Simulation summary

When the (0001) Ta3B4As surface [P-6m2, hexagonal] is calculated with r2SCAN (remark: on the Ta side of (0001), with the saddle 0.34 eV below the gas), the r2SCAN E_act for surface dissociation of H2O (gas-phase initial state) is 0.00 eV.